TiSc2As3 in P-3m1, trigonal; MACE-MPA-0 (machine-learned potential); conventional cell volume (Z = 1): 115.9 Å³; volume per atom: 19.32 Å³
NiPtIr2Si4 in Pm, monoclinic; PBE; conventional cell volume (8 atoms): 113.9 Å³
LiBi2FeS5 in P2/m; r²SCAN; conventional cell volume (18 atoms): 437.2 Å³; volume per atom: 24.29 Å³
WNbTiN3 in Pm, monoclinic; r²SCAN; conventional cell volume: 122.6 Å³; number of atoms in the cell: 12
Be3P2 in I-42d, tetragonal; BEEF-vdW; conventional cell volume: 262.6 Å³; number of atoms in the cell: 20; volume per atom: 13.13 Å³
Ga2CS in I-42d, tetragonal; r²SCAN; conventional cell volume (Z = 4): 252.4 Å³; volume per atom: 15.77 Å³
TlSe-type TlS; r2SCAN0; conventional cell volume: 425.3 Å³; number of atoms in the cell: 16
Pb3CdSe4 in C2/m; LDA; conventional cell volume: 412.4 Å³; number of atoms in the cell: 16
In3GaAs2Sb2 in Pmm2; LDA; conventional cell volume: 235.4 Å³; number of formula units Z: 1
Ni3SrB in Imma, orthorhombic; r²SCAN; conventional cell volume: 292.9 Å³; number of atoms in the cell: 20
B4PN3 in P-43m; r²SCAN; conventional cell volume: 58.71 Å³; number of atoms in the cell: 8; volume per atom: 7.338 Å³
Sr6TeSe2I6 in C2/m, monoclinic; HSE06+D3; conventional cell volume (Z = 2): 1220 Å³
Sn3Si4Ge7 in R3m, rhombohedral; PBE; conventional cell volume (hexagonal axes): 1059 Å³; number of formula units Z: 3
LuAlO3 in I4/mcm; SevenNet-0 (machine-learned potential); conventional cell volume: 199.7 Å³; number of formula units Z: 4
AlCoSb2Se6 in Pmn21, orthorhombic; r2SCAN+rVV10; conventional cell volume: 452.4 Å³; number of formula units Z: 2; volume per atom: 22.62 Å³
NiCuIn in P3m1; revPBE; conventional cell volume: 182.5 Å³; number of formula units Z: 4; volume per atom: 15.21 Å³
antiperovskite Ca3NBi in Pm-3m, cubic; PET-OMAD-S (machine-learned potential); conventional cell volume: 113.6 Å³; number of atoms in the cell: 5
AlScY6N8 in C2/m, monoclinic; PET-MAD-S 1.6+D3(BJ) (machine-learned potential); conventional cell volume: 427.7 Å³; number of formula units Z: 2
Hf4ZnGaC2 in P-6m2; SOGGA11; conventional cell volume (8 atoms): 136.0 Å³; volume per atom: 17.00 Å³
InTlSe in C2/m, monoclinic; PBEsol; conventional cell volume: 338.3 Å³; number of atoms in the cell: 12
GaAl3In2P4As2 in C2, monoclinic; GFN1-xTB (tight binding); conventional cell volume (24 atoms): 556.2 Å³
CdZnO2 in Pmc21; PBEsol; conventional cell volume: 111.2 Å³; number of formula units Z: 2; volume per atom: 13.90 Å³
Pu3AcTl2O12 in R-3m, rhombohedral; r²SCAN; conventional cell volume (hexagonal axes): 928.8 Å³; number of atoms in the cell: 54
ZnHg2Te3 in Imm2, orthorhombic; PBEsol; conventional cell volume (12 atoms): 385.4 Å³; volume per atom: 32.11 Å³